DFT results

With DFT (r2SCAN), we obtain for BaSrNF (space group R3m) a max. thickness-shear k² of 1.2 %, a largest effective e_31 of a substrate-clamped film of 0.39 C/m² and a (e_31,f²/ε)_max of 0.77 GPa.

With r²SCAN+rVV10 and r²SCAN, we obtain for Ba1 Ca1 O1 Sb2 Sr2 (space group I4mm, no. 107) a max. thickness-shear k² of 10.9 %, a largest effective e_31 of a substrate-clamped film of 0.74 C/m² and a (e_31,f²/ε)_max of 3.5 GPa.

With DFT (r2SCAN), we obtain for Al4 Ba1 O8 Sr1 (space group Imm2, no. 44) a max. thickness-shear k² of 7.1 %, a largest effective e_31 of a substrate-clamped film of 0.75 C/m² and a (e_31,f²/ε)_max of 6.0 GPa.

Calculations on Mo1 S4 Se4 W3 (space group P3m1, no. 156) with r²SCAN+rVV10 and r²SCAN yield a max. thickness-shear k² of 0.0 %, a largest effective e_31 of a substrate-clamped film of 0.06 C/m² and a (e_31,f²/ε)_max of 0.02 GPa.

With r²SCAN+rVV10 and r²SCAN, we obtain for AlSb (space group F-43m) a max. thickness-shear k² of 0.2 %, a largest effective e_31 of a substrate-clamped film of 0.09 C/m² and a (e_31,f²/ε)_max of 0.1 GPa.

With r²SCAN+rVV10 and r²SCAN, we obtain for Mg2CdZn2Te5 (space group I-4m2) a max. thickness-shear k² of 0.4 %, a largest effective e_31 of a substrate-clamped film of 0.08 C/m² and a (e_31,f²/ε)_max of 0.1 GPa.

Calculations on Li1 Nd1 O6 Ti2 (space group Pmc2_1, no. 26) with DFT (r2SCAN) yield a max. thickness-shear k² of 39.0 %, a largest effective e_31 of a substrate-clamped film of 2.33 C/m² and a (e_31,f²/ε)_max of 14.9 GPa.

With DFT (r2SCAN), we obtain for F14 Mg3 Sr4 (space group P-62m, no. 189) a max. thickness-shear k² of 10.8 %, a largest effective e_31 of a substrate-clamped film of 0.93 C/m² and a (e_31,f²/ε)_max of 8.3 GPa.

Calculations on As2 Ba1 Si1 (space group I-42d, no. 122) with r²SCAN+rVV10 and r²SCAN yield a max. thickness-shear k² of 3.7 %, a largest effective e_31 of a substrate-clamped film of 0.67 C/m² and a (e_31,f²/ε)_max of 3.4 GPa.

With r²SCAN+rVV10 and r²SCAN, we obtain for Al1 In1 Se3 Te1 Zn1 (space group P1, no. 1) a max. thickness-shear k² of 1.0 %, a largest effective e_31 of a substrate-clamped film of 0.16 C/m² and a (e_31,f²/ε)_max of 0.28 GPa.

Calculations on GaAlP2 (space group P-4m2) with DFT (r2SCAN) yield a max. thickness-shear k² of 0.1 %, a largest effective e_31 of a substrate-clamped film of 0.07 C/m² and a (e_31,f²/ε)_max of 0.1 GPa.